Calculated properties

At the r2SCAN+U level, F₆Rb₂W [No. 164] shows a mean atoms-in-molecules (AIM) basin volume for Rb of 24.3 Å^3, a mean atoms-in-molecules (AIM) basin volume for W of 10.9 Å^3 and a mean atoms-in-molecules (AIM) basin volume for F of 15.2 Å^3.